compound & space group & method & result \\
\hline
Mg₂Ag₂In & C2/c & r2SCAN & V_zz(Mg) -0.13 ×10²¹ V/m²; η of the EFG at Mg 0.40; absolute value of the nuclear quadrupole coupling constant of magnesium 0.622 MHz; highest Mg NQR frequency 0.181 MHz; V_zz(Ag) 3.40 ×10²¹ V/m²; η of the EFG at Ag 0.89 \\
Sr₂Pd₄In₃Ga & P4̄m2 & r2SCAN & V_zz(Sr) -0.46 ×10²¹ V/m²; η of the EFG at Sr 0.17; absolute value of the nuclear quadrupole coupling constant of strontium 3.41 MHz; highest Sr NQR frequency 0.567 MHz; V_zz(Ga) 2.97 ×10²¹ V/m²; η of the EFG at Ga 0.00 \\
Hf₄FeSi & P4/mcc & r2SCAN & V_zz(Hf) 10.3 ×10²¹ V/m²; η of the EFG at Hf 0.48; absolute value of the nuclear quadrupole coupling constant of hafnium 836 MHz; highest Hf NQR frequency 175 MHz; V_zz(Fe) -2.93 ×10²¹ V/m²; η of the EFG at Fe 0.00 \\
KNiAsO₄·H₂O & Pmn2₁ & r2SCAN+U & V_zz(As) -5.69 ×10²¹ V/m²; η of the EFG at As 0.86; absolute value of the nuclear quadrupole coupling constant of arsenic 42.8 MHz; highest As NQR frequency 23.9 MHz \\